DFT results

When NdFeO3 (Pnma) is calculated with PBE+D3 (remark: 4f moments left out), the spin magnetic moment of Fe is 3.54 μ_B. When NdFeO3 (Pnma) is measured, the ordered moment is 4.57 μB (for Fe, 43 K).